Calculated properties

According to WC, monoclinic Cd₂Mg₃ZnS₆ in No. 8 has an E_f of -1.06 eV/atom.

At the PET-OMat-S (machine-learned potential) level, CePd2Al2In6 in C2/m shows an E_f of -0.35 eV/atom.

According to DFT-r2SCAN, hexagonal Y₃Co₈Sn₄ in No. 186 has an E_f of -0.27 eV/atom.

According to r²SCAN+U, trigonal Ti₂GeO₅ in No. 147 has an E_f of -2.74 eV/atom.

According to r²SCAN+D3(BJ), Sn2GeS3Se3 in P3m1 has an E_f of -0.40 eV/atom.

According to DFT-r2SCAN, VTe2H in R3m (remark: doubtful: it includes the strain energy of another functional's geometry) has an E_f of -0.28 eV/atom.

At the DFT-r2SCAN level, TbCo4B4 in P42/nmc shows an E_f of -0.43 eV/atom.

According to DFT-r2SCAN, monoclinic Cs₂TaClF₆ in No. 12 has an E_f of -3.24 eV/atom.

At the DFT-r2SCAN level, Heusler LiNi₂Sn shows an E_f of -0.22 eV/atom.

At the DFT-PBEsol level, orthorhombic BeAg₂GeSe₄ in No. 40 shows an E_f of -0.21 eV/atom.

According to DFT-PBEsol, orthorhombic HfZrTiAlN in No. 38 (1 + 1 superlattice) has an E_f of -1.04 eV/atom.

According to DFT-r2SCAN, Hf3Al3C in Fd-3m has an E_f of -0.59 eV/atom.

According to r²SCAN+rVV10, rhombohedral CmSI in No. 166 has an E_f of -1.96 eV/atom.

According to DFT-r2SCAN, tetragonal YScPtAg in No. 99 has an E_f of -0.80 eV/atom.

At the DFT-r2SCAN level, tetragonal VGe₂ (vanadium digermanide) in No. 139 shows an E_f of -0.08 eV/atom.

At the DFT-r2SCAN level, tetragonal La₂YPd₉ in No. 123 shows an E_f of -0.84 eV/atom.